DFT results

Na3Li3CoF8 in C2/m
functional: DFT-HSE06
theoretical minimum direct band gap: 4.97 eV

Yb(OH)2Cl in Pnma
functional: r²SCAN+rVV10
theoretical minimum direct band gap: 0.73 eV
theoretical SOC-corrected band gap: 0.76 eV